DFT results

r2SCAN+D3(BJ) predicts that ordered Hf0.5Zr0.5O2 [Pc, #7] (remark: doubtful: it includes the strain energy of another functional's geometry) has an energy of mixing from HfO2 and ZrO2 in the P21/c structure of 0.665 meV/atom.